Computed values

## Sc6ON5 (C2/m)
r²SCAN results
remark: metallic, and in good metals electrons carry most of the heat
Pugh's ductility index (B/G): 1.29
longitudinal speed of sound: 9.91 km s⁻¹
transverse wave speed c_T: 6.12 km s⁻¹
average speed of sound: 6.75 km s⁻¹
θ_Debye: 896 K
κ_L,min: 2.5 W/(m·K)